Computed values

With r²SCAN with HSE06 band edges, we obtain for Li_Zn in trigonal MgO2Zn (No. 156) (in the growth environment that most promotes this defect) (remark: further charges may be stable) a formation energy (EF = Eg/2) of 0.78 eV.

With GGA-PBEsol, we obtain for trigonal AgAu2Ga2Sc (No. 164) a lowest optical-branch frequency at the BZ center (negative for an imaginary mode) of 33.81 cm^-1.